## Li₂MgFeF₇ (Ima2, no. 46)
PBE+U results
remark: another spin order may be lower
total magnetic moment per formula unit: 5.00 μB

## LiWSbO₆ (Pbcn, no. 60)
r²SCAN results
magnetic moment per formula unit: 0.00 μB

## MnAl₂Pd₉ (P-3m1, no. 164)
BEEF-vdW results
remark: another spin order may be lower
total spin moment per formula unit: 4.39 μB

## beta-CeZnPO
BEEF-vdW results
remark: other calculations of this phase find no net moment
net magnetic moment: 1.0 μB/formula unit